Simulation summary

## titanium silicon carbide (P6$_{3}$/mmc), interchange of one Si atom and one Ti atom, charge: 0
DFT (r2SCAN) results
site-exchange energy for two neighboring atoms: 3.60 eV

## CaCu5-type LaNi5 (P6/mmm), La and Ni on each other's sites, charge: 0
DFT (r2SCAN) results
site-exchange energy for two neighboring atoms: 4.49 eV

## β-HfMo2O8 (C2/c), Hf and Mo on each other's sites, charge: 0
DFT (r2SCAN) results
site-exchange energy for two neighboring atoms: 3.09 eV

## TaPNCl$_{7}$ (P2$_{1}$/c), interchange of one Cl atom and one N atom, charge: 0
r2SCAN+rVV10 results
site-exchange energy for two neighboring atoms: 3.17 eV

## SrBi(CO$_{3}$)$_{2}$ (C2/c), interchange of one Bi atom and one Sr atom, charge: 0
DFT (r2SCAN) results
remark: Another defect let the crystal relax to a form that is 5 meV per atom lower, so the crystal may be unstable, though in a metal so small a gain may come from the sampling of k-points
site-exchange energy for two neighboring atoms: 1.16 eV

## GaAlO$_{3}$ (R32), interchange of one Al atom and one Ga atom, charge: 0
DFT (r2SCAN) results
site-exchange energy for two neighboring atoms: 0.01 eV

## La$_{3}$CuSnS$_{7}$ (P6$_{3}$), interchange of one Cu atom and one Sn atom, charge: 0
DFT (r2SCAN) results
site-exchange energy for two neighboring atoms: 2.58 eV

## Hf$_{3}$Ni$_{4}$Ge$_{4}$ (Immm), interchange of one Ge atom and one Ni atom, charge: 0
DFT (r2SCAN) results
site-exchange energy for two neighboring atoms: 1.85 eV

## thulium(III) telluride (Fddd), interchange of one Te atom and one Tm atom, charge: 0
r2SCAN+rVV10 results
remark: ends as another defect, in which an exchanged atom lies far from the site that it was given
site-exchange energy for two neighboring atoms: 7.10 eV

## CuNbO3 (C2/m), Cu and Nb on each other's sites, charge: 0
DFT (r2SCAN) results
remark: ends as another defect, in which an exchanged atom lies far from the site that it was given
site-exchange energy for two neighboring atoms: 2.86 eV

## Ti$_{3}$O (P312), interchange of one O atom and one Ti atom, charge: 0
DFT (r2SCAN) results
remark: ends as another defect, in which an exchanged atom lies far from the site that it was given
site-exchange energy for two neighboring atoms: 5.71 eV

## NbRh (Pmma), interchange of one Nb atom and one Rh atom, charge: 0
DFT (r2SCAN) results
site-exchange energy for two neighboring atoms: 0.89 eV

## 211 MAX phase vanadium aluminum carbide, interchange of one Al atom and one V atom, charge: 0
DFT (r2SCAN) results
site-exchange energy for two neighboring atoms: 2.26 eV

## Ca$_{3}$MoO$_{6}$ (P2$_{1}$/c), interchange of one Ca atom and one Mo atom, charge: 0
DFT (r2SCAN) results
site-exchange energy for two neighboring atoms: 3.82 eV

## ZrIn2 (I41/amd), In and Zr on each other's sites, charge: 0
DFT (r2SCAN) results
site-exchange energy for two neighboring atoms: 1.66 eV

## RuNiLa2O6 (#14), Ni_Ru–Ru_Ni double antisite, charge: 0
r2SCAN+U results
site-exchange energy for two neighboring atoms: 0.44 eV

## Cu$_{3}$V$_{4}$S$_{8}$ (Cm), interchange of one Cu atom and one V atom, charge: 0
DFT (r2SCAN) results
site-exchange energy for two neighboring atoms: 1.00 eV

## GaAl$_{3}$N$_{4}$ (Pmn2$_{1}$), interchange of one Al atom and one Ga atom, charge: 0
DFT (r2SCAN) results
site-exchange energy for two neighboring atoms: 0.02 eV

## Ca$_{4}$In$_{2}$O (I4$_{1}$/amd), interchange of one Ca atom and one In atom, charge: 0
DFT (r2SCAN) results
site-exchange energy for two neighboring atoms: 3.01 eV

## Ca4IrO6 (R-3c), Ca and Ir on each other's sites, charge: 0
DFT (r2SCAN) results
site-exchange energy for two neighboring atoms: 3.04 eV

## CdZnSe$_{2}$ (R3m), interchange of one Cd atom and one Zn atom, charge: 0
r2SCAN+rVV10 results
site-exchange energy for two neighboring atoms: -0.23 eV

## Cd4ZnS5 (R3m), Cd and Zn on each other's sites, charge: 0
DFT (r2SCAN) results
site-exchange energy for two neighboring atoms: -0.32 eV

## lutetium nickelate perovskite (P2$_{1}$/c), interchange of one Lu atom and one Ni atom, charge: 0
r2SCAN+U results
site-exchange energy for two neighboring atoms: 2.30 eV

## HZO (Cmmm), interchange of one Hf atom and one Zr atom, charge: 0
DFT (r2SCAN) results
site-exchange energy for two neighboring atoms: -0.01 eV

## Ho$_{2}$In (P6$_{3}$/mmc), interchange of one Ho atom and one In atom, charge: 0
DFT (r2SCAN) results
site-exchange energy for two neighboring atoms: 1.79 eV

## Zr$_{2}$Co$_{2}$In (P4/mbm), interchange of one Co atom and one In atom, charge: 0
DFT (r2SCAN) results
site-exchange energy for two neighboring atoms: 1.79 eV

## Ba$_{4}$BiInO$_{8}$ (Cmmm), interchange of one Bi atom and one In atom, charge: 0
DFT (r2SCAN) results
site-exchange energy for two neighboring atoms: 0.51 eV

## L21 Pd$_{2}$MnIn, interchange of one In atom and one Mn atom, charge: 0
DFT (r2SCAN) results
site-exchange energy for two neighboring atoms: 0.40 eV